{"formula": "O7PVZr", "sg": "R-3, rhombohedral", "xc": "r2SCAN", "unit-cell volume (hexagonal axes) [Å³]": 3703, "number of formula units Z": 24}
{"formula": "GeMn", "sg": "P6/mmm, hexagonal", "xc": "SevenNet-l3i5 (machine-learned potential)", "volume of the unit cell (Z = 3) [Å³]": 87.22}
{"formula": "chalcopyrite CuGaTe2", "xc": "MACE-MPA-0 (machine-learned potential)", "cell volume V (Z = 4) [Å³]": 453.5, "volume per atom [Å³]": 28.34}
{"formula": "CSi9", "sg": "R3m, rhombohedral", "xc": "PET-OMAD-S (machine-learned potential)", "cell volume V (hexagonal axes) [Å³]": 539.6, "number of formula units Z": 3}
{"formula": "AlLa5O13Si2", "sg": "Pm, monoclinic", "xc": "r2SCAN", "cell volume [Å³]": 596.4, "number of atoms in the cell": 42}
{"formula": "RbBrF", "sg": "I4/mmm", "xc": "r2SCAN", "unit cell volume (12 atoms) [Å³]": 320.8}
{"formula": "CuIr", "sg": "Fddd, orthorhombic", "xc": "PET-OMat-S (machine-learned potential)", "volume of the unit cell [Å³]": 212.7, "number of formula units Z": 8}
{"formula": "CMoNRu", "sg": "P-6m2, hexagonal", "xc": "PET-OMat-S (machine-learned potential)", "unit cell volume [Å³]": 81.09, "number of formula units Z": 2, "volume per atom [Å³]": 10.14}
{"formula": "TiWCoAl5", "sg": "P4/mmm", "xc": "RPBE", "unit-cell volume [Å³]": 119.7, "number of formula units Z": 1}
{"formula": "Pd2Se", "sg": "P63/mmc", "xc": "r2SCAN", "unit cell volume [Å³]": 104.4, "number of atoms in the cell": 6}
{"formula": "Ba2La2S2Sb3Th", "sg": "I4/mmm, tetragonal", "xc": "r2SCAN+rVV10", "cell volume V (Z = 2) [Å³]": 665.4, "volume per atom [Å³]": 33.27}
{"formula": "TiSiO4", "sg": "Cmmm", "xc": "PBE", "cell volume (12 atoms) [Å³]": 112.3}
{"formula": "CNTa2", "sg": "Pmmm, orthorhombic", "xc": "MACE-MPA-0 (machine-learned potential)", "volume of the unit cell [Å³]": 177.1, "number of atoms in the cell": 16, "volume per atom [Å³]": 11.07}
{"formula": "Ag3Cu4", "sg": "I4/mmm, tetragonal", "xc": "r2SCAN", "unit-cell volume (14 atoms) [Å³]": 195.4}
{"formula": "CaH2Pd2Sr", "sg": "P4mm, tetragonal", "xc": "r2SCAN", "unit cell volume [Å³]": 99.18, "number of atoms in the cell": 6}
{"formula": "Co2Ge4Y3", "sg": "C2/m, monoclinic", "xc": "r2SCAN", "volume of the unit cell (Z = 2) [Å³]": 338.8}
{"formula": "NbWSe3Te", "sg": "P3m1", "xc": "rVV10", "cell volume [Å³]": 141.2, "number of atoms in the cell": 6}
{"formula": "LuO8P2Y", "sg": "I-4m2, tetragonal", "xc": "PET-OMAD-S (machine-learned potential)", "unit cell volume (Z = 2) [Å³]": 283.0}
{"formula": "LaLu2N6Y3", "sg": "C2, monoclinic", "xc": "PET-MAD-S 1.6 (machine-learned potential)", "conventional cell volume (24 atoms) [Å³]": 354.9}
{"formula": "AgAu2Mg3Y3", "sg": "P-62m, hexagonal", "xc": "HSE06", "unit cell volume (9 atoms) [Å³]": 207.7, "volume per atom [Å³]": 23.08}
{"formula": "TiMo", "sg": "R-3m", "xc": "r2SCAN", "unit-cell volume (hexagonal axes, Z = 3) [Å³]": 97.16}
{"formula": "C2Ge2PbSi3", "sg": "P3m1, trigonal", "xc": "rVV10", "volume of the unit cell (Z = 1) [Å³]": 137.4}
{"formula": "Ge2Si", "sg": "P63/mmc", "xc": "PBEsol", "volume of the conventional unit cell [Å³]": 102.6, "number of formula units Z": 2}
{"formula": "Si4TiV", "sg": "F222, orthorhombic", "xc": "LDA", "cell volume V (24 atoms) [Å³]": 309.2, "volume per atom [Å³]": 12.89}
{"formula": "InN4PZn2", "sg": "Pmn21, orthorhombic", "xc": "r2SCAN", "volume of the conventional unit cell (Z = 2) [Å³]": 184.2}
{"formula": "Ga2Li2S3Se", "sg": "C2, monoclinic", "xc": "SevenNet-l3i5+D3(BJ) (machine-learned potential)", "unit cell volume [Å³]": 322.7, "number of formula units Z": 2}
{"formula": "NbS2", "sg": "R3m, rhombohedral", "xc": "rev-vdW-DF2", "cell volume V (hexagonal axes) [Å³]": 339.5, "number of atoms in the cell": 18, "volume per atom [Å³]": 18.86}
{"formula": "Ni3Ta4", "sg": "P6/mmm, hexagonal", "xc": "r2SCAN+rVV10", "unit cell volume (7 atoms) [Å³]": 100.9}
{"formula": "AgIn", "sg": "Cmcm, orthorhombic", "xc": "r2SCAN+rVV10", "cell volume [Å³]": 163.8, "number of atoms in the cell": 8, "volume per atom [Å³]": 20.48}
{"formula": "ZnBeS2", "sg": "P41212", "xc": "HSE06", "unit cell volume [Å³]": 282.9, "number of formula units Z": 4}
{"formula": "As2P9", "sg": "C2/c, monoclinic", "xc": "vdW-DF3-opt2", "cell volume V [Å³]": 1967, "number of formula units Z": 8}
{"formula": "Ga2N6Sc3Y", "sg": "P2/m, monoclinic", "xc": "rVV10", "volume of the conventional unit cell (Z = 1) [Å³]": 142.3}